Calculations on omega-elemental tantalum with HSE03 yield a minimum optical phonon frequency ω_min at the Γ point (imaginary modes negative) of -94.48 cm-1.

Calculations on SrCa2PdN in P4/mmm with DFT-r2SCAN yield an EFG Vzz (Sr) of -18.8 ×10²¹ V/m², an electric field gradient asymmetry η at the strontium nucleus of 0.00, a Sr quadrupolar coupling constant CQ (absolute value) of 139 MHz, a highest NQR transition frequency for Sr of 23.1 MHz, an EFG Vzz (Ca) of -11.6 ×10²¹ V/m² and an electric field gradient asymmetry η at the calcium nucleus of 0.07.

Calculations on HfAu6Al in C2/m with DFT-r2SCAN yield an EFG Vzz (Hf) of 5.83 ×10²¹ V/m², a Hf quadrupolar coupling constant CQ (absolute value) of 475 MHz, a highest NQR transition frequency for Hf of 96.8 MHz, an EFG Vzz (Al) of 1.33 ×10²¹ V/m² and an electric field gradient asymmetry η at the aluminum nucleus of 0.86.

Calculations on Pm-3m Ti3AlN(100) on Pm-3m HfRu(100) with r2SCAN+rVV10 yield a work of separation per unit area of 4.40 J/m², a minimum interfacial distance of 2.31 Å and a ΔΦ (Ti3AlN relative to HfRu) of 0.20 eV.

With DFT-r2SCAN, we obtain for the dilute point defect O_N in Hf3AlN in Cmcm a ΔH_soln (at solute saturation) of 0.24 eV and a solute-induced volume change of -0.5 Å³ per solute atom.

With r2SCAN+rVV10, we obtain for Ta2PtSe2S4 in C2/m a C11 of 42.9 GPa, a C12 of 12.3 GPa, a C13 of 21.6 GPa, a C22 of 183 GPa, a C23 of 36.7 GPa and a C33 of 184 GPa.

Calculations on holes in Ag3Rh(PO4)2 in C2/m with HSE06 + spin-orbit coupling yield a maximum power factor per unit relaxation time (PF/τ) at 300 K of 10 ×10¹⁰ W/(m K² s), a maximum power factor per unit relaxation time (PF/τ) at 600 K of 23 ×10¹⁰ W/(m K² s) and a maximum power factor per unit relaxation time (PF/τ) at 900 K of 28 ×10¹⁰ W/(m K² s).

With DFT-r2SCAN, we obtain for ZrTa2B6 in P6/mmm (remark: metallic, and in good metals electrons carry most of the heat) a bulk modulus divided by modulus of rigidity of 1.32, a longitudinal elastic wave velocity (vl) of 7.61 km/s, a transverse sound velocity of 4.67 km/s, an average speed of sound of 5.16 km/s, a Debye temperature of 726 K and a lower limit of lattice thermal conductivity of 2.1 W/(m K).

Calculations on ordered KNa0.5Li0.5ZnSe2 in C222 with DFT-HSE06 yield an average volume per atom of 25 A^3/atom.

Calculations on CaCdPH in P63mc with DFT-r2SCAN yield an energy above hull (E_hull) of 5 meV/atom, a cohesive energy per atom of 2.92 eV/atom and a density of 4.03 g/cm^3.

Calculations on a self-trapped electron polaron in LaYZn2As2O2 in P4mm with DFT-r2SCAN (remark: no self-trapped carrier was found) yield an E_trap of 0.00 eV.

Calculations on langasite-type La3Ga5SnO14 with DFT-r2SCAN (remark: has imaginary modes; without LO-TO splitting) yield a highest phonon wavenumber at q = 0 (without LO–TO splitting) of 756 cm-1.

With DFT-r2SCAN, we obtain for Ca3MgFe2O9 in P-3m1 a CBM effective mass of 0.61 m₀.

Calculations on the point defect V_Al in AgZn2AlSe4 in I-42m with DFT-HSE06 (remark: further charges may be stable) yield an E(0/+1) - E_VBM of 0.84 eV, an E_CBM - E(0/+1) of 1.37 eV, an E(-1/0) - E_VBM of 1.09 eV, an E_CBM - E(-1/0) of 1.12 eV and an E(-2/-1) - E_VBM of 1.30 eV.

With r2SCAN+rVV10, we obtain for CaAsSe3 in P1 a C11 of 44.8 GPa, a C12 of 22.9 GPa, a C13 of 18.0 GPa, a C22 of 35.5 GPa, a C23 of 12.3 GPa and a C33 of 61.9 GPa.

With HSEsol, we obtain for CeSn3 in Pm-3m a spin moment at the Ce site of 0.99 μB.

Calculations on Mg3CdSSeTe2 in Cm (at 3 GPa) with TASK yield a calculated Eg^dir of 3.278 eV.

With PET-OMAD-S (machine-learned potential), we obtain for HgZn5S4Te2 in R3 a K0 of 61 GPa.

With r2SCAN+rVV10, we obtain for a-Al16.4La15.5Mg10.1O58 (remark: a learned potential made the glass) a Cahill-Watson-Pohl minimum thermal conductivity at T = 300 K of 0.96 W/(m K), a high-temperature limit of the Cahill-Pohl minimum thermal conductivity of 1.1 W/(m K), a longitudinal speed of sound of 5.54 km/s and a shear wave speed of 2.86 km/s.

With DFT-r2SCAN, we obtain for ThRhP in P63/mmc an absorptive part ε2 of the interband dielectric function averaged from 800 to 2500 nm of 19.

Calculations on Ca2IrPdN in P4/mmm with DFT-r2SCAN yield a K0 of 93 GPa.

Calculations on HfZrTiSeS5 in Cm with r2SCAN+D3(BJ) yield a ΔEf of -1.7 eV/atom.

With DFT-r2SCAN, we obtain for CoBO3 in R-3c an energy above hull (E_hull) of 42 meV/atom, a cohesive energy per atom of 5.78 eV/atom and a density of 5.01 g/cm^3.

Calculations on RbScO2 in P63/mmc with DD-RSH-CAM yield a calculated bandgap energy of 6.6 eV.

With DFT-PBEsol, we obtain for AuZn2Al in I-4m2 a N(E) within ~0.2 eV of EF of 0.376 states/eV per atom, a Fermi-surface average of vF of 9.829 10⁵ m/s, a free-carrier plasma energy averaged over all directions of 9.257 eV, an intraband plasma energy for polarisation parallel to the basal plane of 9.166 eV, a ħω_p,c of 9.437 eV and a ρ0λ averaged over transport directions of 6.773 10⁻¹⁶ Ω m².

With r2SCAN+rVV10, we obtain for BaCoSb2 in Cmcm a product of resistivity and electron mean free path along the least favourable axis of 40.0 ×10⁻¹⁶ Ω m².

Calculations on ScRu6P4 in P-6m2 with DFT-r2SCAN yield an EFG Vzz (Sc) of -1.28 ×10²¹ V/m², an electric field gradient asymmetry η at the scandium nucleus of 0.00, a Sc quadrupolar coupling constant CQ (absolute value) of 6.80 MHz and a highest NQR transition frequency for Sc of 1.46 MHz.

With HSE06 + spin-orbit coupling, we obtain for electron carriers in γ-Sr2GeSe4 a 600 K Seebeck coefficient when doped to 1e+18 carriers per cubic centimeter of -480 μV/K, a 600 K Seebeck coefficient when doped to 1e+19 carriers per cubic centimeter of -285 μV/K and a 600 K Seebeck coefficient when doped to 1e+20 carriers per cubic centimeter of -116 μV/K.

Calculations on Y6GaP2S3 in C2/m with DFT-r2SCAN yield a ΔEf of -1.9 eV/atom.

Calculations on CaCdZnO3 in P21/m with DFT-PBEsol (remark: without LO-TO splitting) yield a highest phonon wavenumber at q = 0 (without LO–TO splitting) of 496 cm-1.

Calculations on Sc3PtZn2 in P-3m1 with the Boltzmann equation for a metal (r2SCAN, scaled by Ziman's formula, with PBEsol's spin-orbit correction) yield an electrical resistivity due to phonon scattering at 77 K in the Ziman approximation, using r2SCAN with any correction for spin-orbit interaction of 9.99 uOhm cm.

Calculations on IrSbS in Pca21 with DFT-r2SCAN yield a largest linear electro-optic coefficient of 0.60 pm/V, a largest product of the cubed refractive index and the Pockels coefficient of 32.5 pm/V and a highest n³r normalized by the relative permittivity in the field direction of 1.75 pm/V.